First-principles data

formula, symmetry, system, method, result
"AlAsSb (25% Sb)/InGaP (81.25% In) heterojunction, coherently strained to (001)-oriented Al0.4375Ga0.5625As", -, -, HSE06+SOC, ΔE_c (second layer relative to the first layer) -0.159 eV; ΔE_v (first layer relative to the second layer) 0.307 eV; calculated band gap E_g of the first layer 1.416 eV; calculated band gap E_g of the second layer 1.564 eV
In2Au2Ni3, No. 166, -, MACE-MPA-0 (machine-learned potential), c44 18.84 GPa; Poisson's ratio (Hill) 0.395
Co2Gd2Mg3, No. 12, -, DFT-PBEsol, "⟨d_NN⟩ (Gd site, 15-fold coordination) 3.239 angstrom"
Al6PSb5, No. 47, P = 3 GPa, DFT (LDA), density of states N(E) averaged over approximately E_F ± 0.4 eV 0.472 states/eV per atom